Calculated properties

r²SCAN + spin-orbit coupling run on Ga₄SnSb₂Se [No. 121] (remark: The undoped crystal's own electrons and holes change the coefficient by 10 μV/K or more up to 10¹⁹ per cm³ at 600 K and up to 10¹⁹ at 900 K, and the second set's often at heavier doping and lower temperature too. Those values, of which some even have their sign reversed, hang on the gap, and on giving electrons and holes the same relaxation time. r2SCAN usually makes a gap too narrow. HSE06 gives these bands a gap of 0.59 eV) finished: intrinsic S at 300 K = -334 μV K⁻¹, intrinsic S at 600 K = -198 μV K⁻¹, intrinsic S at 900 K = -150 μV K⁻¹
r²SCAN + spin-orbit coupling run on alpha-KB₃H₈, holes finished: thermoelectric power at 900 K and a carrier density of 1e+18 cm⁻³ = 817 μV K⁻¹, thermoelectric power at 900 K and a carrier density of 1e+19 cm⁻³ = 618 μV K⁻¹, thermoelectric power at 900 K and a carrier density of 1e+20 cm⁻³ = 421 μV K⁻¹, thermoelectric power at 900 K and a carrier density of 1e+21 cm⁻³ = 228 μV K⁻¹